Within r²SCAN, RuMnTaSi in #216 is found to have a bulk modulus B_0 of 274 GPa.